Simulation summary

InCd₂AgS₄ (space group #121), Cd-site Tm (Tm_Cd), at the chemical potential limit most favorable to the defect by r²SCAN+rVV10 with HSE06 band edges -> defect formation energy at mid-gap 1.03 eV